Computed values

IrCuAu (space group P4/nmm)
functional: r2SCAN
principal component of the electric field gradient at the copper site: 0.13 ×10²¹ V/m²
EFG asymmetry (Cu): 0.00
unsigned quadrupole coupling constant (QCC) of Cu: 0.693 MHz
maximum copper nuclear quadrupole resonance (NQR) frequency: 0.346 MHz

MgTi<sub>2</sub>Pd<sub>9</sub> intermetallic (space group P4/mmm)
functional: r2SCAN
interband imaginary permittivity ε″ at 3 eV: 23
interband imaginary permittivity ε″ at 5 eV: 5.9

PbS(100) covered by Ba<sub>2</sub>ZnN<sub>2</sub>(001)
functional: r2SCAN+rVV10 with HSE06 band edges
valence band offset (Ba<sub>2</sub>ZnN<sub>2</sub> relative to PbS): -0.65 eV

TlLiHPO<sub>3</sub> (space group C2)
functional: r2SCAN and r2SCAN+rVV10
remark: signs depend on the cell's orientation
linear electrooptic coefficient r43 (ionic term): -3.49 pm/V
linear electrooptic coefficient r22 (ionic term): 1.76 pm/V
linear electrooptic coefficient r32 (ionic term): -0.66 pm/V
linear electrooptic coefficient r52 (ionic term): -0.84 pm/V
linear electrooptic coefficient r12 (ionic term): 0.78 pm/V
linear electrooptic coefficient r41 (ionic term): -0.47 pm/V

glassy In–Zn–O (28.7 at.% In, 14.1 at.% Zn and 57.2 at.% O)
functional: r2SCAN+rVV10
remark: a learned potential made the glass
harmonic specific heat at 100 K: 0.182 J/g·K
harmonic specific heat at 150 K: 0.261 J/g·K
harmonic specific heat at 200 K: 0.319 J/g·K
harmonic specific heat at 250 K: 0.361 J/g·K
harmonic specific heat at room temperature: 0.390 J/g·K
harmonic specific heat at 400 K: 0.426 J/g·K

germanium oxide (space group I-42d)
functional: r2SCAN
principal component of the electric field gradient at the germanium site: 1.00 ×10²¹ V/m²
EFG asymmetry (Ge): 0.00
unsigned quadrupole coupling constant (QCC) of Ge: 4.73 MHz
maximum germanium nuclear quadrupole resonance (NQR) frequency: 0.788 MHz
principal component of the electric field gradient at the oxygen site: 12.1 ×10²¹ V/m²
EFG asymmetry (O): 0.58

thulium yttrium oxide (TmY<sub>15</sub>O<sub>24</sub>) (space group C2)
functional: r2SCAN
lowest mode Grüneisen parameter among Γ-point phonons above 50 cm⁻¹: -0.74
Grüneisen parameter γ of the highest Γ-point mode: 1.33
slope of wavenumber versus pressure for the highest mode at the Brillouin zone centre: 5.26 cm⁻¹ per GPa
ω<sub>max</sub>(Γ) without LO-TO splitting: 594 cm-1
frequency–pressure slope of the highest-lying Raman line: 5.26 cm⁻¹ per GPa
bulk modulus under hydrostatic pressure: 150 GPa

Ca<sub>2</sub>Ir<sub>2</sub>ZnGa<sub>3</sub> intermetallic (space group Cm)
functional: r2SCAN
orbital-resolved DOS at E<sub>F</sub> for Ca 3d (eV⁻¹ per Ca atom): 0.31
orbital-resolved DOS at E<sub>F</sub> for Ir 5d (eV⁻¹ per Ir atom): 0.47
orbital-resolved DOS at E<sub>F</sub> for Zn 3d (eV⁻¹ per Zn atom): 0.014
orbital-resolved DOS at E<sub>F</sub> for Ga 4s (eV⁻¹ per Ga atom): 0.048
orbital-resolved DOS at E<sub>F</sub> for Ga 4p (eV⁻¹ per Ga atom): 0.52

Cu2AgGa8 (space group C2/m)
functional: r2SCAN
Ga 4p orbital occupancy per atom: 2.0
centre of gravity of the occupied Ga 4p states with respect to the Fermi energy: -4.09 eV

(010)-oriented MgSiPAs surface (space group Cc), 12.4 Å thin film
functional: HISS
theoretical smallest direct gap: 1.944 eV

K2TiRuC6 (space group Fm-3m)
functional: SevenNet-0 (machine-learned potential)
bulk modulus B<sub>0</sub>: 126 GPa

ZnS (space group P63mc), electrons
functional: r2SCAN+SOC
maximum S²σ/τ at 600 K: 4.8 ×10¹⁰ W/(m K² s)
maximum S²σ/τ at 900 K: 8.2 ×10¹⁰ W/(m K² s)

lead(IV) sulfide (space group Pa-3), valence-band holes
functional: r2SCAN+SOC
remark: The undoped crystal's own electrons and holes change the coefficient by 10 μV/K or more up to 10¹⁹ per cm³ at 900 K, and the second set's often at heavier doping and lower temperature too. Those values hang on the gap, and on giving electrons and holes the same relaxation time. r2SCAN usually makes a gap too narrow. HSE06 gives these bands a gap of 1.00 eV
S (900 K, doping 1e+18 cm⁻³): 361 μV/K
S (900 K, doping 1e+19 cm⁻³): 365 μV/K
S (900 K, doping 1e+20 cm⁻³): 195 μV/K
S (900 K, doping 1e+21 cm⁻³): 73 μV/K

C15 Pt<sub>2</sub>La (space group Fd-3m)
functional: HSE06
lowest optical phonon frequency at Γ (imaginary shown as negative): 55.53 cm-1

KNb2Cl11 (space group P-1)
functional: r2SCAN+rVV10
E<sub>form</sub>: -1.70 eV/atom

Ge3SnO6 (space group R-3)
functional: MACE-MPA-0 (machine-learned potential)
lowest optical phonon frequency at Γ (imaginary shown as negative): -29.93 cm-1

Li(110) on LaScO3(100) (orthorhombic perovskite structure)
functional: r2SCAN+rVV10 with HSE06 band edges
n-type Schottky barrier: 1.21 eV

Hf<sub>2</sub>ZrIn intermetallic (space group P4/mmm)
functional: r2SCAN
Fermi-level density of states g(E<sub>F</sub>) in the presence of SOC: 0.80 per eV per atom

Bi4GeTe7 (space group P-3m1)
functional: PBE+D3
unit-cell parameter a: 4.350 Å
unit-cell parameter c: 23.677 Å
experiment: a = 4.352, c = 23.925 Å (hexagonal)

chromium trifluoride (space group R-3c)
functional: r2SCAN+U
electron eff. mass (ab plane): 1.9 m_e
effective mass of electrons along the crystallographic c axis: 1.6 m_e

Cd<sub>3</sub>BeSe<sub>2</sub>Te<sub>2</sub> (space group Pmm2)
functional: revM11
theoretical smallest direct gap: 5.814 eV
median ħω of optical transitions: 10.12 eV

SrEuMgWO6 (space group F-43m)
functional: r2SCAN
shortest W–O bond length: 1.92 Å
shortest Mg–O bond length: 2.03 Å
shortest Eu–O bond length: 2.79 Å
shortest Sr–O bond length: 2.79 Å

iridium gold antimonide (IrAuSb<sub>4</sub>) (space group P2<sub>1</sub>/c)
functional: r2SCAN
unscreened plasma energy of the conduction electrons: 2.04 eV
smallest eigenvalue of the unscreened plasma frequency tensor: 1.80 eV
ħω of the lowest plasmon: 16.76 eV
solar absorptance of an opaque sample: 44 %
daylight transmittance of a 10 nm film: 15 %
width of the photon-energy range with hyperbolic dispersion: 0.00 eV

Cr<sub>3</sub>Rh intermetallic (space group Pm-3n)
functional: r2SCAN
remark: With all its spins parallel, the crystal lies 283 meV per spin above this order in r2SCAN, which is far less than in the model. So its spins don't follow the model, and none of these values can be relied on
θ<sub>CW</sub>: -3380 K